Simulation summary

TaMo<sub>2</sub> [P-3m1] by EAM (force field) => unit cell volume (3 atoms) 48.87 Å³
Be<sub>2</sub>AsN<sub>3</sub> [Cmc2<sub>1</sub>] by DFT-PBEsol => unit cell volume (24 atoms) 208.3 Å³, volume per atom 8.678 Å³
Si<sub>7</sub>C [P-43m] by GFN1-xTB (tight binding) => unit cell volume (8 atoms) 151.1 Å³, volume per atom 18.89 Å³
Cs<sub>2</sub>MnBr<sub>5</sub> [I4mm] by r2SCAN+U+rVV10 => unit cell volume (16 atoms) 597.6 Å³
ZrPdSb [Pnma] by DFT-PBEsol => unit cell volume 230.4 Å³, number of atoms in the cell 12
CdAl<sub>2</sub>B<sub>6</sub> [P6/mmm] by PET-OMAD-S (machine-learned potential) => unit cell volume 84.31 Å³, number of formula units Z 1
FeMn [Pm-3m] by MACE-MPA-0 (machine-learned potential) => unit cell volume (2 atoms) 22.19 Å³
YbSi [Cmcm] by r2SCAN+D3(BJ) => unit cell volume (Z = 4) 179.4 Å³
MgSnO2 [I4mm] by DFT (LDA) => unit cell volume 130.7 Å³, number of formula units Z 2, volume per atom 16.34 Å³
Pd<sub>8</sub>AgTe<sub>2</sub> [C2/m] by PET-MAD-S 1.6 (machine-learned potential) => unit cell volume 372.9 Å³, number of formula units Z 2
SnSi<sub>7</sub> [R3] by vdW-DF2 => unit cell volume (hexagonal axes) 520.2 Å³, number of formula units Z 3
Bi<sub>2</sub>InSb<sub>3</sub>Te<sub>9</sub> [Cm] by PBE+D3(BJ) => unit cell volume (30 atoms) 957.8 Å³
Cd<sub>2</sub>SnPbBi<sub>4</sub> [I-4] by DFT (LDA) => unit cell volume 584.2 Å³, number of atoms in the cell 16, volume per atom 36.51 Å³
Li2MoO4 [I-42m] by DFT-r2SCAN => unit cell volume 186.1 Å³, number of formula units Z 2
MoMnRuZn [F-43m] by MACE-MPA-0 (machine-learned potential) => unit cell volume 224.0 Å³, number of formula units Z 4
claudetite (As<sub>2</sub>O<sub>3</sub>) [P2<sub>1</sub>/c] by r2SCAN+rVV10 => unit cell volume 306.2 Å³, number of formula units Z 4
Sc<sub>2</sub>NiSb [Amm2] by DFT-PBEsol => unit cell volume (Z = 2) 155.9 Å³, volume per atom 19.49 Å³
CsKNa2Te2 [P4mm] by r2SCAN+rVV10 => unit cell volume 223.7 Å³, number of formula units Z 1, volume per atom 37.29 Å³
infinite-layer SrFeO<sub>2</sub> [P4/mmm] by r2SCAN+U+rVV10 => unit cell volume (Z = 1) 54.80 Å³
LaGaOS<sub>2</sub> [Pbcm] by r2SCAN+D3(BJ)-ATM => unit cell volume (Z = 4) 367.1 Å³
Li<sub>15</sub>Ba<sub>2</sub>Al<sub>2</sub> [R-3m] by r2SCAN+rVV10 => unit cell volume (hexagonal axes, 57 atoms) 1362 Å³
Nb5VRu4 [C2/m] by DFT-r2SCAN => unit cell volume (Z = 2) 314.4 Å³
SrZnOS [Cmc2<sub>1</sub>] by DFT-r2SCAN => unit cell volume 311.8 Å³, number of atoms in the cell 16
BiMoI<sub>4</sub>Br<sub>2</sub> [C2] by r2SCAN+rVV10 => unit cell volume (32 atoms) 1577 Å³, volume per atom 49.29 Å³
La<sub>4</sub>Nd<sub>2</sub>O<sub>9</sub> [C2/m] by DFT-r2SCAN => unit cell volume 495.9 Å³, number of atoms in the cell 30
NbV<sub>2</sub>Ga [P4/mmm] by DFT-r2SCAN => unit cell volume (4 atoms) 60.72 Å³, volume per atom 15.18 Å³
MoAg [Cmmm] by DFT-r2SCAN => unit cell volume 64.83 Å³, number of formula units Z 2
BiSbTeS<sub>2</sub> [Pnma] by r2SCAN+D4 => unit cell volume 554.8 Å³, number of atoms in the cell 20
DyCl3 [C2/m] by r2SCAN+rVV10 => unit cell volume (16 atoms) 476.6 Å³
rock-salt ScC [Fm-3m] by rVV10 => unit cell volume 103.9 Å³, number of atoms in the cell 8, volume per atom 12.98 Å³
GaAl<sub>2</sub>P<sub>3</sub> [P3m1] by PET-MAD-S 1.6 (machine-learned potential) => unit cell volume 122.6 Å³, number of formula units Z 1
Cd<sub>2</sub>HgZnSe<sub>4</sub> [Pm] by DFT-r2SCAN => unit cell volume 219.5 Å³, number of formula units Z 1